Task: estimate the r2SCAN+rVV10 result for Ta₃TeI₇ in P6₃mc, no. 186.
Answer: unit cell volume 705.3 Å³, number of formula units Z 2 and volume per atom 32.06 Å³

Task: estimate the DFT-PBEsol result for Ca₂CuFeO₄ in P4/mmm, no. 123.
Answer: unit cell volume (8 atoms) 92.81 Å³ and volume per atom 11.60 Å³

Q: What does DFT-r2SCAN give for SrMg₃Ag in P2₁/m, no. 11?
A: The unit cell volume (Z = 2) is 261.3 Å³.

Q: What does rSCAN give for calcium difluoride (CaF₂) in Fm3̄m, no. 225?
A: The unit cell volume is 159.9 Å³ and the number of formula units Z is 4.

Task: estimate the DFT-PBEsol result for Co5PdNi2 in R3m.
Answer: conventional cell volume (hexagonal axes) 265.3 Å³, number of atoms in the cell 24 and volume per atom 11.05 Å³

Q: What does DFT-PBEsol give for CsLi₂Cl₂I in P2₁/m, no. 11?
A: The unit cell volume is 366.7 Å³ and the number of atoms in the cell is 12.

Task: estimate the DFT-r2SCAN result for Ga₃AlSn₄O₄(BO₃)₄ in P1̄, no. 2.
Answer: cell volume 342.4 Å³, number of formula units Z 1 and volume per atom 12.23 Å³

Q: What does DFT-PBEsol give for NaHHfF6 in P1?
A: The cell volume (Z = 1) is 123.7 Å³.

Task: estimate the DFT-PBEsol result for KLiBe₂As₂ in P3̄m1, no. 164.
Answer: unit cell volume (6 atoms) 109.1 Å³ and volume per atom 18.19 Å³

Task: estimate the DFT-r2SCAN result for BaBiMgF₇ in P2₁/c, no. 14.
Answer: volume of the unit cell (40 atoms) 586.0 Å³

Task: estimate the DFT-PBE result for Cd₂SnZnO₄ in P4mm, no. 99.
Answer: volume of the conventional unit cell (8 atoms) 124.6 Å³ and volume per atom 15.58 Å³

Task: estimate the DFT-PBEsol result for wurtzite carborundum.
Answer: volume of the conventional unit cell 41.34 Å³ and number of formula units Z 2